Simulation summary

VBN2 (R3m)
functional: DFT (r2SCAN)
cell volume V (hexagonal axes, Z = 3): 88.56 Å³
volume per atom: 7.380 Å³